Ti3Mo2Pd (P4/mmm) | DFT-r2SCAN | unit cell volume (Z = 1) 94.08 Å³
NiGe (I4_1/amd, No. 141) | DFT-PBEsol | unit cell volume 100.6 Å³ | number of atoms in the cell 8 | volume per atom 12.58 Å³